[r²SCAN] B6LiSiZn (space group Cmce): unit-cell volume = 806.4 Å³, number of atoms in the cell = 72
[GGA-PBEsol] Al5CuNi2 (space group P2): conventional cell volume (8 atoms) = 105.5 Å³, volume per atom = 13.19 Å³
[GGA-PBEsol] IrV5 (space group Cmmm): unit cell volume (Z = 2) = 155.9 Å³, volume per atom = 12.99 Å³
[OFR2] HgPt2Sn4 (space group R-3m): cell volume V (hexagonal axes, 21 atoms) = 482.0 Å³
[r²SCAN] KSTl (space group P2_1/m): cell volume V (Z = 2) = 190.6 Å³, volume per atom = 31.76 Å³
[SevenNet-l3i5 (machine-learned potential)] Zr2Si (dizirconium silicide) (space group I4/mcm): unit cell volume = 234.1 Å³, number of formula units Z = 4
[HISS] As2In5N2P (space group R3m): cell volume V (hexagonal axes) = 653.1 Å³, number of atoms in the cell = 30
[r²SCAN] Lu2Mg3Y (space group P-3m1): unit cell volume (Z = 1) = 158.2 Å³
[PET-MAD-S 1.6 (machine-learned potential)] Zr6Co4AgAu (space group I4/mmm): unit-cell volume = 413.2 Å³, number of formula units Z = 2
[r²SCAN] Nb7Pt (space group P4/mmm): unit-cell volume = 140.7 Å³, number of atoms in the cell = 8
[r²SCAN] Fe3Ni2 (space group I4/mmm): unit-cell volume (10 atoms) = 113.3 Å³
[SevenNet-l3i5 (machine-learned potential)] Au3CuSn4 (space group C2/m): unit-cell volume (16 atoms) = 363.3 Å³
[HSE] CaMg2P2 (space group P-3m1): conventional cell volume = 107.7 Å³, number of formula units Z = 1
[BEEF-vdW] AlPtY2 (space group Amm2): conventional cell volume (Z = 2) = 190.4 Å³, volume per atom = 23.80 Å³
[GGA-PBEsol] In2TlAl2Sb5 (space group Imm2): unit cell volume = 653.5 Å³, number of formula units Z = 2, volume per atom = 32.68 Å³
[r²SCAN+U] NpO6RbSb (space group Imma): unit-cell volume (36 atoms) = 608.0 Å³
[r²SCAN] Al3NbZr4 (space group C2/m): cell volume V = 637.1 Å³, number of atoms in the cell = 32, volume per atom = 19.91 Å³
[r²SCAN] PReZr (space group Pnma): conventional cell volume (12 atoms) = 188.5 Å³, volume per atom = 15.71 Å³
[GGA-PBEsol] AlN2Sc (space group P4/nmm): unit-cell volume = 78.98 Å³, number of atoms in the cell = 8
[PBE+D3(BJ)] Mo2S3Te (space group P3m1): volume of the unit cell = 112.7 Å³, number of formula units Z = 1
[r²SCAN] C2Fe2Y (space group I4/mmm): unit cell volume = 112.1 Å³, number of atoms in the cell = 10
[r²SCAN] C4MoTi2Zr (space group C2/m): unit cell volume = 174.0 Å³, number of formula units Z = 2
[GGA-PBEsol] Au2CoPd (space group P4/mmm): unit cell volume = 59.08 Å³, number of formula units Z = 1
[PET-MAD-S 1.6 (machine-learned potential)] Cd3SeSn2Te4 (space group Cm): cell volume V = 723.8 Å³, number of atoms in the cell = 20
[SCAN] Cl3KPb (space group Pm-3m): unit cell volume = 177.1 Å³, number of formula units Z = 1
[PET-OMat-S (machine-learned potential)] bismuth-V: unit cell volume = 65.09 Å³, number of atoms in the cell = 2, volume per atom = 32.54 Å³
[r²SCAN+rVV10] Sr2Br3Cl (space group C2/m): cell volume V (24 atoms) = 810.5 Å³
[GGA-PBEsol] PdPtSi2 (space group Pmn2_1): volume of the unit cell (8 atoms) = 117.8 Å³
[r²SCANh] Ga4Se7Sn (space group Pc): volume of the conventional unit cell = 648.0 Å³, number of formula units Z = 2
[r²SCAN] Hf4O9Sn (space group C2): cell volume (Z = 2) = 447.2 Å³
[EAM (force field)] Fe2CuPt3Ni2 (space group Pmmm) (remark: not the ground state): cell volume (Z = 1) = 97.79 Å³
[GFN1-xTB (tight binding)] GaInP2 (space group Cm): unit-cell volume (16 atoms) = 384.7 Å³